DFT results

| formula | symmetry | system | theory | work function [eV] |
|---|---|---|---|---|
| HfTiAg2(110) slab | P4mm, tetragonal | 9.4-Å-thick slab | PBEsol | 4.34 |
| MgTi4InN2(11-20) slab | P-6m2, hexagonal | 6.1-Å-thick slab | r2SCAN | 3.33 |
| YCoSi2(105) slab | Immm, orthorhombic | ISPIN = 1 | r2SCAN | 3.92 |
| half-Heusler MgNiBi(111) slab | - | outermost layer Mg, subsurface Ni | r2SCAN | 3.07 |
| Nb5Cu | P4/mmm | (110) surface | PBEsol | 4.56 |
| shandite Rh3Sn2S2(01-12) slab | - | outermost layer RhSn2, subsurface S | r2SCAN | 4.33 |
| CsCl-type LaTl | Pm-3m | (211) surface | r²SCAN+rVV10 | 3.03 |
| HfRh3B(310) slab | Pm-3m, cubic | - | r2SCAN | 4.48 |